With DFT-LDA, we obtain for antifluorite Be2C a unit-cell volume of 78.36 Å³ and a number of formula units Z of 4. Calculations on tetragonal Ca3In2N2Zr3 in P-4m2, #115 with DFT (PBEsol) yield a volume of the conventional unit cell of 196.9 Å³ and a number of formula units Z of 1. Calculations on tetragonal Cl2FLa in I4/m, #87 with r2SCAN+rVV10 yield a unit-cell volume (32 atoms) of 779.8 Å³. With r2SCAN+rVV10, we obtain for hexagonal LiZn2 in P63/mmc, #194 a unit cell volume of 83.76 Å³ and a number of atoms in the cell of 6. With PET-OMat-S (machine-learned potential), we obtain for orthorhombic Co4FeSi3 in Cmmm, #65 a cell volume V (Z = 2) of 171.4 Å³. Calculations on tetragonal CdP2Pb in I-42d, #122 with SG4 yield a unit cell volume of 422.4 Å³ and a number of formula units Z of 4. Calculations on orthorhombic O5SZr in Pnma, #62 with DFT (r2SCAN) yield a cell volume V (28 atoms) of 452.2 Å³ and a volume per atom of 16.15 Å³. Calculations on rhombohedral Au2CuSn4 in R-3m, #166 with r2SCAN+SOC yield a conventional cell volume (hexagonal axes) of 473.6 Å³, a number of atoms in the cell of 21 and a volume per atom of 22.55 Å³. With r2SCAN+rVV10, we obtain for orthorhombic BaOsReSbSc4 in Cmcm, #63 a conventional cell volume of 764.2 Å³, a number of formula units Z of 4 and a volume per atom of 23.88 Å³. With DFT-LDA, we obtain for monoclinic Ba3Cl2IP3Sr3 in Cm, #8 a conventional cell volume (24 atoms) of 758.2 Å³. With r2SCAN+rVV10, we obtain for tetragonal GeHf2O8Ti in I-4, #82 a unit cell volume of 248.9 Å³ and a number of atoms in the cell of 24. Calculations on K2PtC2 in P-3m1 with DFT (r2SCAN) yield a unit cell volume of 118.3 Å³ and a number of atoms in the cell of 5. With DFT (PBEsol), we obtain for SrMg2SnSi in I4mm a volume of the unit cell (Z = 2) of 247.5 Å³. With r2SCAN+D4, we obtain for hexagonal O10P4 in R3c, #161 a cell volume (hexagonal axes) of 1160 Å³, a number of atoms in the cell of 84 and a volume per atom of 13.81 Å³. Calculations on BaW2P2 in I4/mmm with DFT (r2SCAN) yield a unit-cell volume (10 atoms) of 209.3 Å³. Calculations on monoclinic C4H14O6P2Sn in P21/c, #14 with r2SCAN+rVV10 yield a conventional cell volume of 515.7 Å³ and a number of formula units Z of 2.